{"compound": "yttrium borate", "space_group": "P2_12_12_1", "method": "r²SCAN", "cell volume [Å³]": 204.2, "number of formula units Z": 4, "volume per atom [Å³]": 10.21}